Simulation summary

With r²SCAN+rVV10, we obtain for Ba$_2$Zn$_2$SnAs$_4$ [#12] a λ at the reflectance dip of 540 nm and a reflectance at the local minimum of the reflection spectrum of 40 %.

Calculations on MgSnAsP [#9] with r²SCAN + SOC yield a thermopower of the undoped material at 900 K assuming DOS-proportional scattering of -751 uV/K.

Calculations on SiSe$_2$ [#14] with r²SCAN and r²SCAN+rVV10 yield a highest LO frequency of the IR-active modes of 486 cm^-1.

Calculations on the (10-10) surface of Y3CuAl3Si2 [P-62m] (17.8 Å film) with HISS yield a computed electronic band gap of 0.00 eV.

With r2SCAN meta-GGA, we obtain for Sr$_2$Ag$_3$Zn$_4$In [#115] an Ag–Zn nearest-neighbor distance of 2.60 Å, a Zn–In nearest-neighbor distance of 2.72 Å and a Sr–Zn nearest-neighbor distance of 3.40 Å.

Calculations on ScNbCo$_4$ [#216] with DFT (PBEsol) yield an electronic density of states near the Fermi level (within about 0.2 eV) of 1.278 states/eV per atom, a Voigt–Reuss–Hill shear modulus of 106.5 GPa, a Young's modulus E in the Hill approximation of 274.9 GPa, an elastic modulus C$_{11}$ of 331.9 GPa, an elastic modulus C$_{12}$ of 161.9 GPa and an elastic modulus C$_{44}$ of 123.8 GPa.

With r2SCAN meta-GGA, we obtain for FeNi$_{14}$Zn [#38] a bare plasma frequency ω$_{pl}$ of 5.41 eV, an rms Fermi velocity ⟨v_F²⟩^(1/2) of 3.41 ×10⁵ m/s, a ρλ of 8.58 ×10⁻¹⁶ Ω m², an ω$_p$,min of 4.98 eV, a maximum Drude plasma frequency of 5.70 eV and a ρλ along the most favorable axis of 6.98 ×10⁻¹⁶ Ω m².

With r2SCAN meta-GGA, we obtain for AgAlCr$_4$S$_8$ [#216] (at 600 K) a median MFP of heat-carrying phonons of 50 nm, a median group velocity v$_g$ of the heat carriers of 2.9 km s⁻¹ and a τ$_{median}$ of heat-conducting phonons of 19 ps.

Calculations on the cubic LuPd(100)/orthorhombic Ba$_5$Sb$_4$(001) interface with r²SCAN+rVV10 yield a minimum distance across the interface d$_{min}$ of 2.68 Å and an interfacial dipole shift of 2.39 eV.

Calculations on YMgO [#64] with r2SCAN meta-GGA yield a L* of 87, an a* of 0.00, a CIELAB b* of 0.00 and a CIELAB chroma C* of 1.

With r²SCAN+rVV10, we obtain for C$_2$H$_{20}$GaNO$_{14}$S$_2$ [#4] a computed electronic band gap of 5.59 eV.

With r²SCAN+rVV10, we obtain for SrSn$_2$O$_5$ [#55] a net magnetization of 0.00 Bohr magnetons per atom.

With r2SCAN meta-GGA, we obtain for η-MgZn2 [P63/mmc] a real relative permittivity (n² − k²) at 633 nm of -31 and an imaginary part of the dielectric function at 633 nm of 41.

With r2SCAN meta-GGA, we obtain for the Mössbauer hyperfine parameters of 119Sn in Li$_2$Sn(OH)$_6$ [#14] a δ$_{IS}$ (Sn, rel. to CaSnO$_3$ or SnO$_2$) of 0.06 mm/s, a QS(Sn) of -0.29 mm/s, a principal EFG component V$_{zz}$ at the Sn site of 3.48 ×10²¹ V/m² and an electric field gradient asymmetry η at the tin nucleus of 0.36.

Calculations on Y5NiGa2 [Pbam] with r2SCAN meta-GGA yield a free-carrier plasma energy without interband screening of 1.94 eV, a smallest principal value of unscreened ħω_p of 1.44 eV, a lowest-energy plasmon of 13.08 eV, a quasi-static Q$_{LSPR}$ (−ε$_1$/ε$_2$) at 633 nm of 0.28, a solar-weighted absorptance of an optically thick sample of 44 % and a daylight transmittance of a 10 nm film of 33 %.

With HSE06 hybrid DFT, we obtain for Rh$_2$NiSb [#139] an electronic density of states near the Fermi level (within about 0.2 eV) of 0.251 states/eV per atom, a spin polarization near E$_F$ of -9.54 % and a largest on-site spin moment of 1.167 μ_B.